DFT results

Crystal & Space group & Theory & Average screening-induced shift of the oxygen 1s level [eV] \\
\hline
O$_4$SmV & I4$_1$/amd & r²SCAN & 1.39 \\